DFT results

At the r2SCAN meta-GGA level, In6NP4As (space group P3m1, trigonal) (at a pressure of 1 GPa) shows a lowest zone-centre optic mode frequency (negative when imaginary) of 31.85 cm⁻¹.
According to PET-OMAD-S (machine-learned potential), Ba2HfTiRh2Sb4 (space group C222) has a lowest zone-centre optic mode frequency (negative when imaginary) of 41.39 cm⁻¹.
At the DFT-LDA level, Pb2SSe (space group I-42d, tetragonal) shows a lowest zone-centre optic mode frequency (negative when imaginary) of -42.06 cm⁻¹.
At the HSE06 hybrid DFT level, BeHgCd2S4 (space group R3m, rhombohedral) shows a lowest zone-centre optic mode frequency (negative when imaginary) of 26.70 cm⁻¹.